Compound & Space group & Method & Remark & Result \\
\hline
Al3Zr5Mg & P63/mcm, No. 193 & r²SCAN & - & mean Bader basin volume (Mg) 7.3 Å³; mean Bader basin volume (Zr) 19.0 Å³; mean Bader basin volume (Al) 26.1 Å³ \\
Fe4OF7 & P21, No. 4 & r²SCAN+U & - & largest spin moment within a sphere 3.82 μB; best other order less best altermagnet -2.6 meV per magnetic atom \\
Ta5Sb & Cmmm, No. 65 & r²SCAN & elastically unstable & density 15.4 g/cm³ \\
AuNiTa & C2/m, No. 12 & r²SCAN & - & elastic constant (C44) 117 GPa; elastic constant (C55) 92.9 GPa; elastic constant (C66) 73.1 GPa; elastic constant (C15) 2.8 GPa; elastic constant (C25) -14.5 GPa; elastic constant (C35) 30.7 GPa \\
Co3FeB4 & Pm, No. 6 & r²SCAN & - & net magnetic moment 0.13 μB per atom \\
NiZnGe2O6 & C2/c, No. 15 & r²SCAN+U & - & nearest neighbours (Ge–O) 1.72 Å; nearest neighbours (Zn–O) 1.99 Å; nearest neighbours (Ni–O) 2.05 Å \\
Cu2CdSnSe2S2 & C2 & r²SCAN+SOC & The undoped crystal's own electrons and holes change the coefficient by 10 μV/K or more up to 10¹⁹ per cm³ at 300 K, up to 10²⁰ at 600 K and up to 10²⁰ at 900 K, and the second set's often at heavier doping and lower temperature too. Those values, of which some even have their sign reversed, hang on the gap, and on giving electrons and holes the same relaxation time. r2SCAN usually makes a gap too narrow. HSE06 gives these bands a gap of 0.83 eV & undoped conductivity over relaxation time (third, 300 K) 0.13 ×10¹⁸ per Ω m s; undoped conductivity over relaxation time (third, 600 K) 0.88 ×10¹⁸ per Ω m s; undoped conductivity over relaxation time (third, 900 K) 2.1 ×10¹⁸ per Ω m s \\
RuNb7 & Im-3m, No. 229 & GGA-PBEsol & without LO-TO splitting & highest zone-center phonon frequency 247 cm⁻¹ \\